First-principles data

At the r2SCAN meta-GGA level, orthorhombic W3B2 (space group Immm, #71) shows a volume-normalised absorption cross-section of a small spherical particle in water over 400–700 nm of 13 μm²/μm³ and a volume-normalised absorption cross-section of a small spherical particle in water over 700–1350 nm of 3.8 μm²/μm³.
At the r2SCAN meta-GGA level, monoclinic Y3Ni7Ge4 (space group C2/m, #12) shows a volume-normalised absorption cross-section of a small spherical particle in water over 400–700 nm of 19 μm²/μm³ and a volume-normalised absorption cross-section of a small spherical particle in water over 700–1350 nm of 5.8 μm²/μm³.
At the r2SCAN meta-GGA level, rhombohedral Y2Zn16In (space group R3m, #160) shows a volume-normalised absorption cross-section of a small spherical particle in water over 400–700 nm of 7.8 μm²/μm³ and a volume-normalised absorption cross-section of a small spherical particle in water over 700–1350 nm of 3.7 μm²/μm³.
According to r2SCAN meta-GGA, orthorhombic Sc4PtZn3 (space group Pmmm, #47) has a volume-normalised absorption cross-section of a small spherical particle in water over 400–700 nm of 21 μm²/μm³ and a volume-normalised absorption cross-section of a small spherical particle in water over 700–1350 nm of 7.6 μm²/μm³.